{"formula": "MgHf4Zn5", "sg": "P4/mmm, tetragonal", "xc": "r2SCAN", "unit cell volume [Å³]": 175.9, "number of atoms in the cell": 10}